stannite Cu₂CdSnS₄ (#121) by PBEsol -> unit cell volume (16 atoms) 332.0 Å³
cubic K₃ScF₆ by r2SCAN+rVV10 -> unit cell volume 703.6 Å³, number of formula units Z 4
monoclinic RuAsTe (#14) by r²SCAN -> unit cell volume (12 atoms) 239.2 Å³
orthorhombic In₂Ga₃Sb₂As₃ (#44) by optPBE-vdW -> unit cell volume 579.1 Å³, number of atoms in the cell 20
monoclinic U₄PSe₃ (#10) by r²SCAN -> unit cell volume 197.1 Å³, number of atoms in the cell 8
CeTeO5 (C2/c) by HSE06 -> unit cell volume (28 atoms) 390.3 Å³
orthorhombic LiPaUO₆ (#60) by r²SCAN -> unit cell volume 437.8 Å³, number of formula units Z 4
cubic TaTi₂ (#227) by optB88-vdW -> unit cell volume (24 atoms) 413.3 Å³, volume per atom 17.22 Å³
monoclinic TaNbW₂ (#12) by PET-OMat-S (machine-learned potential) -> unit cell volume (8 atoms) 136.6 Å³
Cs2AgBiBr6 (Fm-3m) by HSE06 -> unit cell volume 1485 Å³, number of formula units Z 4
rutile-type IrO₂ by rVV10 -> unit cell volume (6 atoms) 66.78 Å³
triclinic In₂AlGaB₂P₆ (#1) by r²SCAN -> unit cell volume 223.3 Å³, number of atoms in the cell 12, volume per atom 18.61 Å³
tetragonal Mg₂ZnN₂ (#139) by r2SCANh -> unit cell volume (Z = 2) 118.2 Å³
monoclinic Ge₃Si₅C₄ (#6) by PET-OMAD-S (machine-learned potential) -> unit cell volume 160.9 Å³, number of formula units Z 1, volume per atom 13.41 Å³
monoclinic Sc₃Zr₂N₄ (#12) by r²SCAN -> unit cell volume 235.8 Å³, number of atoms in the cell 18
monoclinic Zr₂GaP (#11) by r²SCAN -> unit cell volume 142.1 Å³, number of atoms in the cell 8
C9H12O4 (P-1) by r2SCAN+rVV10 -> unit cell volume (Z = 2) 430.0 Å³
cubic MnFeCoSn (#216) by PBEsol -> unit cell volume 204.1 Å³, number of atoms in the cell 16
zincblende GaAs (#216) by GFN1-xTB (tight binding) -> unit cell volume (Z = 4) 192.8 Å³, volume per atom 24.10 Å³
orthorhombic Ba₂Ag₃In₂ (#63) by r²SCAN -> unit cell volume (Z = 4) 808.6 Å³
monoclinic OF (#15) by r2SCAN+rVV10 -> unit cell volume (Z = 8) 208.2 Å³
orthorhombic HfSiO₄ (#65) by SCAN -> unit cell volume 121.6 Å³, number of formula units Z 2
hexagonal Mg₆LuSc (#187) by PBE -> unit cell volume 192.2 Å³, number of atoms in the cell 8
tetragonal NaLiBr₂ (#123) by PBE+D3(BJ) -> unit cell volume (4 atoms) 92.12 Å³